Simulation summary

## Zn<sub>3</sub>PdRh<sub>2</sub> in P4/mmm, no. 123, +1% biaxial strain in the (100) plane
vdW-DF2 results
DOS within ~0.2 eV of E<sub>F</sub>: 0.474 states/eV per atom
total energy per atom referenced to zero strain: 1.124 meV per atom
average in-plane stress (σ<sub>xx</sub> + σ<sub>yy</sub>)/2 (tensile > 0): 1.365 GPa

## (100)-oriented Au<sub>2</sub>K<sub>2</sub>Cs surface in Cmc2<sub>1</sub>, no. 36, 5.1 Å film
HSE06 hybrid DFT results
DOS within ~0.2 eV of E<sub>F</sub>: 0.565 states/eV per atom

## Sc<sub>3</sub>S<sub>2</sub> in R-3m, no. 166, -3% biaxial strain in the (10-10) plane
r2SCAN meta-GGA results
remark: doubtful: the average over energy may be far from the value at the Fermi level itself, and can even change the other way
DOS within ~0.2 eV of E<sub>F</sub>: 0.842 states/eV per atom

## Ru<sub>4</sub>Zr<sub>3</sub>Sc in R-3m, no. 166
r2SCAN meta-GGA results
DOS within ~0.2 eV of E<sub>F</sub>: 0.279 states/eV per atom

## CuPdHf<sub>2</sub> in P4/mmm, no. 123
r2SCAN meta-GGA results
DOS within ~0.2 eV of E<sub>F</sub>: 0.855 states/eV per atom
Fermi velocity averaged over the Fermi surface: 3.460 10⁵ m/s
orientationally averaged unscreened plasma frequency: 4.562 eV
basal-plane Drude plasma energy ħω_p: 4.556 eV
c-axis unscreened plasma energy: 4.575 eV
mean ρ<sub>0</sub> × λ over crystal directions: 9.905 10⁻¹⁶ Ω m²

## NiRh<sub>2</sub>ScB in P4/mmm, no. 123
r²SCAN+SOC results
DOS within ~0.2 eV of E<sub>F</sub>: 0.056 states/eV per atom

## ZnAu<sub>5</sub> in P-62m, no. 189, -1% uniaxial strain along [0001]
r2SCAN meta-GGA results
DOS within ~0.2 eV of E<sub>F</sub>: 0.261 states/eV per atom
total energy per atom referenced to zero strain: 0.419 meV per atom
uniaxial stress (tension positive): -0.498 GPa

## (001)-oriented Al<sub>3</sub>NiY surface in Pnma, no. 62, 5.3 Å film
r2SCAN meta-GGA results
DOS within ~0.2 eV of E<sub>F</sub>: 0.574 states/eV per atom

## MnFeCo3Ni3 in P4mm, +3.6% biaxial strain in the (001) plane, other dimensions held
DFT-LDA results
DOS within ~0.2 eV of E<sub>F</sub>: 1.289 states/eV per atom
spin polarisation of the electronic states near the Fermi level: -6.12 %
maximum atom-resolved spin moment: 2.644 μ_B

## FeMgF<sub>6</sub> in R-3, no. 148, +0.8% biaxial strain in the (0001) plane
OFR2 results
DOS within ~0.2 eV of E<sub>F</sub>: 0.599 states/eV per atom
spin polarisation of the electronic states near the Fermi level: 100 %
maximum atom-resolved spin moment: 3.288 μ_B

## CuBr2 in I-42d
GAM results
DOS within ~0.2 eV of E<sub>F</sub>: 1.670 states/eV per atom

## MoS3 in Imma, -1% biaxial strain in the (001) plane
DFT (PBEsol) results
DOS within ~0.2 eV of E<sub>F</sub>: 0.695 states/eV per atom
total energy per atom referenced to zero strain: 1.904 meV per atom
average in-plane stress (σ<sub>xx</sub> + σ<sub>yy</sub>)/2 (tensile > 0): -1.626 GPa